Sc2Rh3Sn in P-3m1, trigonal / r²SCAN / modulus of the Rh atomic spin moment with SO coupling 0.11 μB / total spin moment (SOC included) 0.29 μB per formula unit
MgTi2MnIr2Ga2 in P-4m2, tetragonal / r²SCAN / modulus of the Mn atomic spin moment with SO coupling 3.81 μB
Ti4CoBi2 in I4/mcm, tetragonal / r²SCAN / modulus of the Ti atomic spin moment with SO coupling 0.42 μB
EuAtBr in Pnma / r2SCAN+rVV10 / modulus of the Eu atomic spin moment with SO coupling 6.90 μB / total spin moment (SOC included) 6.98 μB per formula unit
Sr2CoHfO6 in Fm-3m, cubic / r2SCAN+U / modulus of the Co atomic spin moment with SO coupling 0.97 μB
La2MnPt9 in P4/mmm, tetragonal / r²SCAN / modulus of the Mn atomic spin moment with SO coupling 4.19 μB
K2InPuCl8 in P2/m, monoclinic / r2SCAN+rVV10 / modulus of the Pu atomic spin moment with SO coupling 4.52 μB / total spin moment (SOC included) 4.85 μB per formula unit
K3Np2PuSe6 in C2/m, monoclinic / r2SCAN+rVV10 / modulus of the Np atomic spin moment with SO coupling 3.59 μB / modulus of the Pu atomic spin moment with SO coupling 4.71 μB / total spin moment (SOC included) 12.61 μB per formula unit
CsTlPaBr6 in P-31c, trigonal / r2SCAN+rVV10 / modulus of the Pa atomic spin moment with SO coupling 0.90 μB / total spin moment (SOC included) 0.93 μB per formula unit
InUCl4 in C2/c, monoclinic / r2SCAN+U / modulus of the U atomic spin moment with SO coupling 2.60 μB / total spin moment (SOC included) 2.90 μB per formula unit
Ba2ThPuS6 in P21/c, monoclinic / r2SCAN+rVV10 / modulus of the Pu atomic spin moment with SO coupling 3.74 μB / total spin moment (SOC included) 3.84 μB per formula unit
TlFe(CO3)2 in R-3 / r2SCAN+U / modulus of the Fe atomic spin moment with SO coupling 4.05 μB